Simulation summary

With a learned potential, quasi-harmonic to first order, at constant pressure, without any electrons' part, on a structure that the potential relaxed and DFT didn't, we obtain for LaTi4S8 (R-3m) a constant-pressure heat capacity at 300 K from a machine-learning potential of 292 J/(mol K).
Calculations on HfTa3C4 (Pm-3m) with a learned potential, quasi-harmonic to first order, at constant pressure, without any electrons' part, on a structure that the potential relaxed and DFT didn't yield a constant-pressure heat capacity at 300 K from a machine-learning potential of 148.0 J/(mol K).
With a learned potential, quasi-harmonic to first order, at constant pressure, without any electrons' part, on a structure that the potential relaxed and DFT didn't, we obtain for Zr4AlN2 (Cmcm) a constant-pressure heat capacity at 300 K from a machine-learning potential of 148.4 J/(mol K).
Calculations on PbO2 (lead(IV) oxide) (P2/m) with a learned potential, quasi-harmonic to first order, at constant pressure, without any electrons' part, on a structure that the potential relaxed and DFT didn't yield a constant-pressure heat capacity at 300 K from a machine-learning potential of 60.0 J/(mol K). As measured, PbO2 (P42/mnm) has a heat capacity of 64.64 J/(mol K) (298 K).